Compound, Symmetry, Functional, Result
NaC9H7O7, No. 2, r2SCAN+D3(BJ), volume of the unit cell 463.5 Å³; number of atoms in the cell 48
Ga5Co2, No. 194, r²SCAN, unit-cell volume (Z = 4) 384.4 Å³; volume per atom 13.73 Å³
Cu2GaAlS4, I-4, r²SCAN, unit-cell volume 295.8 Å³; number of formula units Z 2
Al7Ga8SbAs16, No. 121, HSE06, unit cell volume 1510 Å³; number of formula units Z 2
BiPt5Y10, No. 97, r²SCAN, volume of the unit cell (32 atoms) 811.5 Å³
Ta5Nb, P4/mmm, GGA-PBEsol, unit cell volume 105.9 Å³; number of formula units Z 1
AlInPAs, No. 115, PET-OMAD-S (machine-learned potential), cell volume V 192.5 Å³; number of formula units Z 2
B4P2AsSb, No. 8, PET-MAD-S 1.6 (machine-learned potential), unit cell volume (16 atoms) 217.4 Å³; volume per atom 13.59 Å³
Al2Ni4Si5Ge, No. 1, HSE06, unit-cell volume 156.7 Å³; number of formula units Z 1
Er6Ca2P7, No. 225, r²SCAN, conventional cell volume 1433 Å³; number of atoms in the cell 60; volume per atom 23.89 Å³
PdRh, No. 187, GGA-PBEsol, volume of the conventional unit cell (Z = 1) 28.14 Å³
Rb2HOCl, No. 11, r²SCAN, conventional cell volume (10 atoms) 241.4 Å³
Mo2Ti, No. 65, r²SCAN, volume of the unit cell (12 atoms) 187.7 Å³
moschelite (HgI), I4/mmm, rev-vdW-DF2, unit cell volume (8 atoms) 287.8 Å³; volume per atom 35.98 Å³
Ge7Sn, No. 8, MACE-MPA-0 (machine-learned potential), unit cell volume 397.7 Å³; number of formula units Z 2; volume per atom 24.85 Å³
IrFe3Hf4, No. 123, r²SCAN, unit cell volume 128.0 Å³; number of formula units Z 1; volume per atom 15.99 Å³
low quartz (SiO2), -, non-SCC DFTB (tight binding), unit-cell volume (Z = 3) 110.7 Å³
WNiTe, No. 156, rVV10, unit-cell volume 54.14 Å³; number of formula units Z 1
Pt3NiLi2, No. 189, r²SCAN, unit cell volume 81.36 Å³; number of formula units Z 1
Zr3HfO8, No. 12, r²SCAN, unit cell volume 261.8 Å³; number of formula units Z 2
ScRhPtIn, I-4m2, GGA-PBEsol, unit cell volume (8 atoms) 131.9 Å³
Ca2ZnAsN, P21/m, HSE06+D3, conventional cell volume (Z = 2) 186.4 Å³
Cs2Nb(O2)F5, Fmm2, r2SCAN+rVV10, cell volume (40 atoms) 808.8 Å³
MgAl10O16, R3m, r²SCAN, unit cell volume (hexagonal axes) 752.5 Å³; number of atoms in the cell 81; volume per atom 9.290 Å³
orthorhombic PbCsBr3, -, HSE06, unit-cell volume (Z = 4) 790.8 Å³; volume per atom 39.54 Å³
Al2GaBP4, No. 6, GGA-PBE, volume of the unit cell (Z = 2) 294.0 Å³; volume per atom 18.37 Å³
Cd2Ge2AsP3, C2, r²SCAN, cell volume V (16 atoms) 369.8 Å³
Fe2BeSi, No. 225, r²SCAN, cell volume V 155.1 Å³; number of atoms in the cell 16
K2NiF4-type SnBa2O4, -, HSE06, volume of the conventional unit cell (14 atoms) 228.9 Å³; volume per atom 16.35 Å³
Sr4BaO5, No. 166, HSE06, volume of the conventional unit cell (hexagonal axes) 536.1 Å³; number of atoms in the cell 30
TiK2F6, No. 164, SCAN, unit cell volume (9 atoms) 127.1 Å³; volume per atom 14.12 Å³
CdSnO2, P21/m, LDA, cell volume V (Z = 2) 132.1 Å³